{"compound": "KNi4F12", "space_group": "R-3", "method": "r2SCAN+U", "D_calc [g/cm3]": 4.03, "formation energy with respect to competing phases [meV per atom]": 59}
{"compound": "HgZnI4", "space_group": "C2/c", "method": "vdW-DF-cx", "D_calc [g/cm3]": 5.64, "formation energy with respect to competing phases [meV per atom]": 1}
{"compound": "K2AgFeI6", "space_group": "C2", "method": "r2SCAN+rVV10", "D_calc [g/cm3]": 4.02, "formation energy with respect to competing phases [meV per atom]": 63, "cohesive energy of the solid [eV per atom]": 2.67}
{"compound": "full-Heusler Ba2HgPb", "method": "r2SCAN", "D_calc [g/cm3]": 7.40, "formation energy with respect to competing phases [meV per atom]": -45, "cohesive energy of the solid [eV per atom]": 2.58, "density of states at the Fermi level [per eV per atom]": 0.028}
{"compound": "TiRhAs", "space_group": "Pnma, no. 62", "method": "r2SCAN", "D_calc [g/cm3]": 8.36, "formation energy with respect to competing phases [meV per atom]": 52, "cohesive energy of the solid [eV per atom]": 5.28, "density of states at the Fermi level [per eV per atom]": 0.13}
{"compound": "KPdPtGe2", "space_group": "I4mm", "method": "r2SCAN+rVV10", "D_calc [g/cm3]": 7.94, "cohesive energy of the solid [eV per atom]": 4.22, "density of states at the Fermi level [per eV per atom]": 0.41}
{"compound": "Cs2TeF6", "space_group": "P-3m1, no. 164", "method": "r2SCAN", "D_calc [g/cm3]": 4.64, "cohesive energy of the solid [eV per atom]": 3.62}
{"compound": "CrS", "space_group": "P4_2/mmc, no. 131", "measured": "CrS (monoclinic, C2/c): density 4.14 g/cm³; CrS (phase not stated): cohesive energy 824 kJ/mol (heats of formation)", "method": "r2SCAN", "D_calc [g/cm3]": 3.46, "formation energy with respect to competing phases [meV per atom]": 109, "cohesive energy of the solid [eV per atom]": 4.01}